First-principles data

| crystal | symmetry | case | experiment | method | remark | E_f [eV atom⁻¹] |
|---|---|---|---|---|---|---|
| CoPt2Cu3 | Pmmm, orthorhombic | - | - | SevenNet-l3i5 (machine-learned potential) | - | -0.09 |
| Sr3Al5 | P6_3/mmc, hexagonal | - | - | r2SCAN meta-GGA | - | -0.29 |
| TaTiP | Pnma, orthorhombic | - | - | DFT (PBEsol) | - | -1.02 |
| TiAuGa2 | Cmcm, orthorhombic | - | - | r2SCAN meta-GGA | - | -0.35 |
| Y3Au2Ga | P4/mmm, tetragonal | - | - | r2SCAN meta-GGA | - | -0.83 |
| Ni3Ga2Zn | P-3m1 | - | - | DFT-LDA | - | -0.42 |
| Na3Bi3US8 | R-3m | - | - | r²SCAN+rVV10 | - | -1.05 |
| ScCoPdAl | F-43m | - | - | DFT (PBEsol) | - | -0.68 |
| strontium hexafluoroplumbate (SrPbF6) | Fm-3m, cubic | - | - | DFT (PBEsol) | - | -2.69 |
| PbBi2O4 | C2/m | - | - | r²SCAN+rVV10 | - | -1.27 |
| 1T-platinum disulfide | - | - | formation enthalpy -110.1 kJ/mol, or -0.3804 eV/atom (298 K) | HSE06 hybrid DFT | it relaxed far from the starting structure | -0.45 |
| Ti3MoRh | I4mm, tetragonal | - | - | r2SCAN meta-GGA | - | -0.42 |
| ordered Cs0.75Rb0.25O2 | I-42m, tetragonal | - | - | r²SCAN+rVV10 | - | -0.95 |
| CdTiAlGa | Pmmm, orthorhombic | 3/3 SL | - | MACE-MPA-0 (machine-learned potential) | - | -0.23 |
| LaNiBi | F-43m, cubic | - | - | BLYP | - | -0.72 |
| La5YGe4 | P1, triclinic | - | - | r2SCAN meta-GGA | - | -0.88 |
| CdPbPSb | I2_12_12_1, orthorhombic | - | - | OFR2 | doubtful: it includes the strain energy of another functional's geometry | 0.07 |
| 2H β-gallium selenide | - | - | GaSe (phase not stated): formation enthalpy -146.4 kJ/mol (298 K) | HSE06+D3 | - | -0.67 |
| TiMo3 | Immm, orthorhombic | - | - | r2SCAN meta-GGA | - | -0.14 |
| AuSiNS | P21/c | - | - | r²SCAN+rVV10 | - | -0.64 |
| PbFCl-type lanthanum fluorosulfide | - | - | - | r²SCAN+rVV10 | - | -3.50 |
| Ti2Si | P6_3/mmc, hexagonal | - | - | PET-MAD-S 1.6+D3(BJ) (machine-learned potential) | - | -0.69 |
| Sc2TaCo9 | R-3m, rhombohedral | - | - | r2SCAN meta-GGA | - | -0.09 |
| HfZrSnO6 | P3m1, trigonal | - | - | r2SCAN meta-GGA | - | -3.07 |